We ran rVV10 on C2H4O2SSe (space group Pc) and found that its electron effective mass m* is 0.99 m_e.
We ran PBEsol on ErCrCoSi2 (space group P4/nmm) and found that its K0 is 146 GPa.
When Ca2PtZn3Ge4 (space group P-4m2) is calculated with r2SCAN, the Ca 3d partial density of states at the Fermi level per eV per Ca atom is 0.27, the Pt 5d partial density of states at the Fermi level per eV per Pt atom is 0.44, the Zn 3d partial density of states at the Fermi level per eV per Zn atom is 0.016, the Ge 4s partial density of states at the Fermi level per eV per Ge atom is 0.051 and the Ge 4p partial density of states at the Fermi level per eV per Ge atom is 0.44.
We ran r²SCAN+rVV10 on Mn₂TiS₆ (space group No. 164) and found that its modulus of rigidity is 27.8 GPa, its Young modulus is 67.7 GPa, its Poisson's ratio is 0.22, its density ρ is 3.47 g/cm³, its modulus of hydrostatic compression is 29.7 GPa and its universal anisotropy is 4.8.
When Sc₂InS (space group No. 160) is calculated with HSE06, the atomic volume is 20.9 Å3/atom.
We ran PBEsol on La₂Fe₁₇ (space group No. 166) and found that its formation enthalpy is 0.09 eV/atom.
When Sc₂Pt₃Zn₂ (space group No. 12) is calculated with r2SCAN, the stiffness coefficient c44 is 26.4 GPa, the stiffness coefficient c55 is 45.6 GPa, the stiffness coefficient c66 is 21.9 GPa, the stiffness coefficient c15 is -12.3 GPa, the stiffness coefficient c25 is -14.2 GPa and the stiffness coefficient c35 is -42.0 GPa.
When Y8P3OSe4 (space group R-3m) is calculated with r2SCAN, the energy width ΔE of the hyperbolic window is 0.00 eV and the average interband ε₂ between 800 and 2500 nm is 14.
We ran r2SCAN on CsAcPtO₃ (space group No. 12) and found that its me*[010] is 0.14 m_e and its electron effective mass along a direction 2° from [100] is 2.6 m_e.
We ran r²SCAN+rVV10 on CsBaTa₆Cl₁₈ (space group No. 163) and found that its formation energy relative to the convex hull is 0.0 meV/atom, its cohesive energy of the solid is 4.79 eV/atom, its density ρ is 5.05 g/cm³ and its formation enthalpy with spin-orbit coupling is -1.836 eV/atom.
We ran r2SCAN on Y₃MnAu₅ (space group No. 148) and found that its highest spin moment in any atom-centred sphere is 4.21 μB.
When ZrNbWPd (space group No. 71) (uniaxially strained by +2% along [010]) is calculated with optB88-vdW, the near-Fermi-level density of states (DOS, window half-width ≈ 0.2 eV) is 0.833 states/eV per atom.